Calculated properties

orthorhombic LaInO3 [Pnma] / r²SCAN / phonon entropy at 50 K 9.5 J/(mol K) / phonon entropy at 100 K 34.0 J/(mol K) / phonon entropy at 200 K 82.0 J/(mol K) / phonon entropy at 298 K 120.5 J/(mol K) / phonon entropy at 600 K 199.5 J/(mol K) / phonon entropy at 1000 K 261.0 J/(mol K)
NaP2 [C2/m] / r²SCAN / constant-volume heat capacity at 50 K 17.7 J/(mol K) / constant-volume heat capacity at 100 K 39.0 J/(mol K) / constant-volume heat capacity at 200 K 58.2 J/(mol K) / constant-volume heat capacity at 298 K 66.0 J/(mol K) / constant-volume heat capacity at 600 K 72.3 J/(mol K) / constant-volume heat capacity at 1000 K 73.8 J/(mol K)